Simulation summary

At the r²SCAN level, C3 Sc4 (#220) shows a cell volume of 373.8 Å³ and a number of atoms in the cell of 28.
According to HSE06+D3, Al1 S2 Sc1 Te1 (#164) has a cell volume (Z = 2) of 240.1 Å³.
According to r²SCAN, Bi3 Hf3 K1 Sn2 Ti6 (#12) has a cell volume (Z = 4) of 1387 Å³ and a volume per atom of 23.11 Å³.
According to HSE06, zinc-blende CdS has a unit-cell volume (8 atoms) of 204.0 Å³.